Simulation summary

Crystal, Symmetry, Case, Theory, Remark, Electron effective mass [electron masses]
triclinic C6F8O4, "P-1, no. 2", under uniaxial strain of -1.5% in the [100] direction, PBEsol+D3(BJ), doubtful, 5.41
Pb3O4, Pbam, +0.5% biaxial strain in the (001) plane, r2SCAN, -, 0.55
C14H18N2S6, P-1, -, r²SCAN+rVV10, -, 5.10
cubic Rb2BiPaO6, "Fm-3m, no. 225", -, r2SCAN, -, 0.58
orthorhombic Ba3GeO, "Imma, no. 74", -, r2SCAN, doubtful: the gap is so narrow that the bands may be inverted, 0.20
triclinic Cr2Ti5O13, "P-1, no. 2", -, r²SCAN+U, -, 2.00
orthorhombic La2AgBiS5, "Pnma, no. 62", -, r2SCAN, -, 1.60
RbAl(SeO4)2, P-3, -, r2SCAN, -, 0.65
AlB2P2As, C2, -, r²SCAN+SOC, -, 0.31
Cs3RbNi2O4, Amm2, -, PBEsol, -, 4.18
monoclinic CBr2OS, "P2_1/c, no. 14", -, rVV10, doubtful, 2.53
monoclinic Na4Co3PaO8, "C2/m, no. 12", -, r²SCAN+U, -, 17.00